| Crystal | Space group | Theory | Result |
|---|---|---|---|
| WMo2Si2C5 | P3m1 | DFT-LDA | conventional cell volume 115.0 Å³; number of atoms in the cell 10 |
| Al3Mn5K3SbO18 | P1, no. 1 | r²SCAN+rVV10 | cell volume 411.3 Å³; number of formula units Z 1 |
| Cu2InGaO4 | C2/m | r²SCAN | unit cell volume (16 atoms) 196.3 Å³ |
| SnHfS2Se2 | Pm, no. 6 | PET-OMat-S+D3(BJ) (machine-learned potential) | volume of the conventional unit cell 142.9 Å³; number of atoms in the cell 6; volume per atom 23.82 Å³ |
| La2PuN4 | Pbam | r²SCAN | unit cell volume 224.3 Å³; number of atoms in the cell 14 |
| SnSiGe2O8 | Imm2, no. 44 | MACE-MPA-0+D3(BJ) (machine-learned potential) | unit cell volume 235.7 Å³; number of formula units Z 2; volume per atom 9.821 Å³ |
| AlBiS3 | C2/m, no. 12 | r²SCAN+rVV10 | volume of the conventional unit cell 488.0 Å³; number of formula units Z 4; volume per atom 24.40 Å³ |
| AuAs | P21/m | GGA-PBEsol | unit-cell volume 74.17 Å³; number of formula units Z 2 |
| CuYbK2Cl6 | Fm-3m, no. 225 | r²SCAN+rVV10 | volume of the unit cell 1029 Å³; number of atoms in the cell 40 |
| Cs2ZrF6 | P-3m1 | r²SCAN | volume of the unit cell (Z = 1) 176.9 Å³ |
| NbRhCu4 | F-43m | DFT-LDA | volume of the unit cell (24 atoms) 292.2 Å³ |
| CaAl2O4 | P21/m | r²SCAN+rVV10 | volume of the unit cell (14 atoms) 143.6 Å³ |
| Al3Cr4V2C3 | C2/c, no. 15 | r²SCAN | cell volume 550.6 Å³; number of atoms in the cell 48; volume per atom 11.47 Å³ |
| Ag3Sn2Ge3P6 | I-43m | r²SCAN | unit cell volume 1172 Å³; number of formula units Z 4 |
| Zn3PbSe2Te2 | Cm, no. 8 | PBEsol+D3(BJ) | conventional cell volume 437.7 Å³; number of atoms in the cell 16 |
| OsHf2Si2 | P4/mbm, no. 127 | r²SCAN | unit cell volume (10 atoms) 161.9 Å³ |